Simulation summary

With vdW-DF-C09, we obtain for Ir2Cd3 (P-3m1) (on the lattice of Ir2In3) an electronic density of states near the Fermi level (within about 0.2 eV) of 0.672 states/eV per atom. With r2SCAN, we obtain for Fe2CoAl (No. 47) a volume-normalised absorption cross-section of a small spherical particle in water over 400–700 nm of 16 μm²/μm³ and a volume-normalised absorption cross-section of a small spherical particle in water over 700–1350 nm of 5.6 μm²/μm³. Calculations on W2O2Cl5F (C2/m) with rVV10 yield a theoretical E_gap of 0.00 eV. Calculations on LiLa2TcO6 (No. 14) with r2SCAN yield a me* along c of 1.9 mₑ, an electron effective mass m* parallel to the reciprocal axis a* of 5.2 mₑ and a b-axis electron effective mass of 8.0 mₑ. With r²SCAN+rVV10, we obtain for body-centered tetragonal In(101)/hexagonal ScB2(10-11) an interface separation energy of 1.74 J/m², a minimum atom–atom distance between film and substrate of 2.35 angstrom and a contact potential difference Φ(In) − Φ(ScB2) of 0.122 eV. Calculations on R-3m CuFeO2(01-12) on P4/nmm SrHCl(001) with r²SCAN+rVV10 yield an interface separation energy of 0.374 J/m², a minimum atom–atom distance between film and substrate of 2.71 angstrom and an interface dipole barrier of 0.124 eV. With r²SCAN+SOC, we obtain for holes in the valence band of ordered BaTe0.5Se0.5 (No. 59) a Seebeck coefficient S at T = 600 K and doping concentration 1e+18 cm⁻³ of 613 μV/K, a Seebeck coefficient S at T = 600 K and doping concentration 1e+19 cm⁻³ of 417 μV/K, a Seebeck coefficient S at T = 600 K and doping concentration 1e+20 cm⁻³ of 236 μV/K and a Seebeck coefficient S at T = 600 K and doping concentration 1e+21 cm⁻³ of 94 μV/K. Calculations on C11H11NOS2 (No. 2) with r²SCAN+rVV10 yield a number of 2p electrons per carbon atom in filled states of 2.7, a centre of gravity of the occupied C 2p states with respect to the top of the valence band of -5.75 eV, a number of 1s electrons per hydrogen atom in filled states of 0.6, a centre of gravity of the occupied H 1s states with respect to the top of the valence band of -6.42 eV, a number of 2p electrons per oxygen atom in filled states of 4.1 and a centre of gravity of the occupied O 2p states with respect to the top of the valence band of -5.46 eV.